First-principles data

Task: estimate the derived from AMSET without the carriers' screening of phonons (r²SCAN's bands fitted to HSE06's, with spin-orbit coupling), and from the phonons' Boltzmann equation (r²SCAN+rVV10) result for ZnAl2GeN4 (I-42m).
Answer: dimensionless figure of merit at 600 K, optimised over electron concentration, with the phonon thermal conductivity scaled from 300 K 0.0058